Calculated properties

r2SCANh run on beta-NaAlO2 finished: magnetic moment per formula unit = 0.00 μB